Task: estimate the r²SCAN result for Ca₄VO₅ (#166).
Answer: E_f -3.00 eV/atom